Formula & Space group & Functional & Remark & Result \\
\hline
WO(BO3) & Cmm2 & r2SCAN+U & - & ρ 5.72 g/cm³; energy relative to the most stable decomposition products 90 meV atom⁻¹ \\
amorphous Si87Sr13 oxynitride with 67% N & - & r2SCAN+rVV10 & a learned potential made the glass & mass density 3.10 g/cm³ \\
MoNaO6Si2 & P-1, triclinic & DFT (r2SCAN) & - & ρ 4.09 g/cm³; energy relative to the most stable decomposition products 10 meV atom⁻¹; cohesive energy E_c 5.91 eV/atom \\
ScMoN2 & P-1 & DFT (r2SCAN) & - & ρ 6.68 g/cm³; energy relative to the most stable decomposition products -11 meV atom⁻¹; cohesive energy E_c 6.19 eV/atom \\